Q: What does r2SCAN give for LiTeF5 (C2, #5)?
A: The calculated direct band gap is 6.06 eV.